Simulation summary

Crystal	Symmetry	Method	Result
AlSc2GaB2N6	#8	PET-OMAD-S+D3(BJ) (machine-learned potential)	cell volume (24 atoms) 236.0 Å³; volume per atom 9.833 Å³
CuLa2P2Se	#187	PBEsol	unit cell volume (6 atoms) 176.9 Å³